{"compound": "hexagonal lithium barium bismuth phosphide (Li2Ba2BiP)", "space_group": "P-6m2", "method": "r2SCAN shifted to the HSE06 gap with spin–orbit coupling", "calculated optical absorption onset relative to E_g [eV]": 0.43, "absorption threshold for vertical transitions at α = 10 μm⁻¹ [eV]": 1.76, "coefficient of direct absorption for 589 nm light [per μm]": 19, "maximum theoretical PV efficiency for a 0.5-micrometer-thick absorber (direct absorption only) [%]": 16.3}
{"compound": "monoclinic CsScP2Se4S3", "space_group": "C2", "method": "r2SCAN+rVV10 shifted to the HSE06 gap", "calculated optical absorption onset relative to E_g [eV]": 0.15, "absorption threshold for vertical transitions at α = 10 μm⁻¹ [eV]": 3.21, "coefficient of direct absorption for 589 nm light [per μm]": 0.00, "maximum theoretical PV efficiency for a 0.5-micrometer-thick absorber (direct absorption only) [%]": 9.9}